| compound | space group | functional | result |
|---|---|---|---|
| orthorhombic GaIrV₆ | No. 38 | DFT (r2SCAN) | DOS at EF with SOC 0.37 per eV per atom |
| tetragonal In₄Pd₅Hf | No. 123 | DFT (r2SCAN) | DOS at EF with SOC 0.36 per eV per atom |
| tetragonal AuPtBaAs₂ | No. 129 | DFT (r2SCAN) | DOS at EF with SOC 0.29 per eV per atom |
| orthorhombic AuAg₅Mg₂ | No. 55 | DFT (r2SCAN) | DOS at EF with SOC 0.30 per eV per atom |
| Sc4AuSiC2 | P-6m2 | DFT (r2SCAN) | DOS at EF with SOC 0.49 per eV per atom |
| orthorhombic Sn₄Rh₃Sr₂ | No. 69 | DFT (r2SCAN) | DOS at EF with SOC 0.45 per eV per atom |
| monoclinic InRuPa | No. 12 | DFT (r2SCAN) | DOS at EF with SOC 0.61 per eV per atom |
| orthorhombic Ta₃Rb₂S₆ | No. 36 | DFT (r2SCAN) | DOS at EF with SOC 0.28 per eV per atom; SOC-corrected cohesive energy 5.18 eV atom⁻¹ |
| tetragonal Ga₃Au₄AgCa₂ | No. 115 | DFT (r2SCAN) | DOS at EF with SOC 0.40 per eV per atom |
| tetragonal Au₅PdCa₈ | No. 82 | DFT (r2SCAN) | DOS at EF with SOC 0.47 per eV per atom |
| orthorhombic Al₂Au₃La | No. 63 | DFT (r2SCAN) | DOS at EF with SOC 0.41 per eV per atom |
| cubic RhOsSc₂ | No. 225 | DFT (r2SCAN) | DOS at EF with SOC 0.50 per eV per atom; SOC-corrected cohesive energy 5.99 eV atom⁻¹ |
| monoclinic Au₄Cu | No. 12 | DFT (r2SCAN) | DOS at EF with SOC 0.27 per eV per atom |
| orthorhombic Au₂IrCa₅ | No. 55 | DFT (r2SCAN) | DOS at EF with SOC 0.35 per eV per atom |
| L21 InAu₂Gd | - | DFT (r2SCAN) | DOS at EF with SOC 0.40 per eV per atom |
| monoclinic NbTiTe₄ | No. 10 | r2SCAN+rVV10 | DOS at EF with SOC 0.58 per eV per atom |
| orthorhombic Au₅NbZr₆ | No. 65 | DFT (r2SCAN) | DOS at EF with SOC 0.91 per eV per atom |
| rhombohedral Al₄PtPd₃ | No. 146 | DFT (r2SCAN) | DOS at EF with SOC 0.23 per eV per atom |
| cubic Zn₂IrRh | No. 225 | DFT (r2SCAN) | DOS at EF with SOC 0.57 per eV per atom; SOC-corrected cohesive energy 3.95 eV atom⁻¹ |
| tetragonal Ga₅IrSr | No. 123 | DFT (r2SCAN) | DOS at EF with SOC 0.29 per eV per atom |
| L12 PbPd₃ | - | DFT (r2SCAN) | DOS at EF with SOC 0.15 per eV per atom |
| monoclinic Bi₂Cs₅Te₅ | No. 12 | r2SCAN+rVV10 | DOS at EF with SOC 0.10 per eV per atom |
| monoclinic PdTaTe₂ | No. 14 | r2SCAN+rVV10 | DOS at EF with SOC 0.33 per eV per atom |
| monoclinic Bi₂La₄AsTe | No. 10 | r2SCAN+rVV10 | DOS at EF with SOC 0.31 per eV per atom |